In3Ga2AlAs6 (P3m1, no. 156) / DFT (PBEsol) / volume of the unit cell 610.0 Å³ / number of formula units Z 2